At the r2SCAN meta-GGA level, WLaBO<sub>6</sub> [P2<sub>1</sub>] shows a refractive index for light polarized at θ = 2° from z and φ = 180° from x of 1.912, a refractive index for light polarized at θ = 88° from z and φ = 0° from x of 1.953 and a refractive index n<sub>b</sub> (E ∥ b) of 1.961.